2H-NbSe2 by DFT (r2SCAN) (remark: the magnetic order is undecided) → largest atomic moment 0.56 μB, magnetisation 0.15 T, size of the spin polarisation at Fermi level 64 %, lead of parallel spins over the best other order 1 meV per magnetic atom
Ga2Pd3Hf (P-3m1) by DFT (r2SCAN) → permittivity at 633 nm (ε1) -1.8, permittivity at 633 nm (ε2) 13